First-principles data

monoclinic Bi$_2$InSe$_4$Cl [C2/m, monoclinic] | vdW-DF3-opt2 | calculated band gap 0.87 eV
orthorhombic ordered Sn$_{0.25}$Si$_{0.75}$O$_2$ [Immm, orthorhombic] | DFT-r2SCAN | electron effective mass 0.36 m_e
cubic Ra$_2$CeIrO$_6$ [Fm-3m, cubic] | DFT-r2SCAN | highest NQR line (O) 1.26 MHz
Er2O2Se [P-3m1], at 300 K | DFT-r2SCAN | frequency below which heat is carried in 100 nm grains (50%) 97 cm-1 | frequency below which heat is carried in 100 nm grains (90%) 156 cm-1
tetragonal RhNi$_2$Cu$_2$Al$_5$ [P4mm, tetragonal] | vdW-DF-cx | calculated band gap 0.00 eV
tetragonal NbNi$_3$Zn$_2$ [P4/mmm, tetragonal] | DFT-r2SCAN | absorption of a small sphere in water (400 to 700 nm) 18 μm²/μm³ | absorption of a small sphere in water (700 to 1350 nm) 4.4 μm²/μm³
crystalline Zr$_3$WN$_4$ on top of a-HfO$_2$, with 7 interfacial O atoms per nm² | DFT-r2SCAN (remark: a learned potential made the glass) | work function of the parted electrode 4.947 eV
CuLi6B4O10 [P-1] | DFT-r2SCAN | energy above hull 11 meV/atom | cohesive energy 5.50 eV/atom | density 2.58 g/cm³